Simulation summary

monoclinic Hf3O4 (space group #11) was studied in r2SCAN, where its unit cell volume (42 atoms) equals 544.7 Å³ and its volume per atom equals 12.97 Å³.
Within r2SCAN, rock-salt TiC (space group Fm-3m) is found to have a volume of the unit cell (Z = 4) of 81.04 Å³.
Sr3IrO6 (space group Pa-3) was studied in r2SCAN+rVV10, where its conventional cell volume (Z = 4) equals 602.0 Å³.
orthorhombic NaLiGe4O9 (space group #29) was studied in r2SCAN, where its unit cell volume (60 atoms) equals 696.6 Å³ and its volume per atom equals 11.61 Å³.
cubic LaZn2 (space group #227) was studied in PBE, where its unit cell volume (Z = 8) equals 513.1 Å³ and its volume per atom equals 21.38 Å³.
Within PBEsol, tetragonal Sc2ZnSn (space group #123) is found to have a cell volume V of 79.45 Å³, a number of formula units Z of 1 and a volume per atom of 19.86 Å³.
Within PET-OMAD-S+D3(BJ) (machine-learned potential), monoclinic InGaAlAs3 (space group #8) is found to have a cell volume (Z = 2) of 284.8 Å³ and a volume per atom of 23.73 Å³.
Ti (space group P6/mmm) was studied in PBEsol, where its volume of the unit cell equals 49.41 Å³ and its number of atoms in the cell equals 3.